With r2SCAN, we obtain for Zr6FeSb2 (space group P-62m) (no spin) a G of 61.3 GPa and a modulus of elasticity in tension of 157 GPa.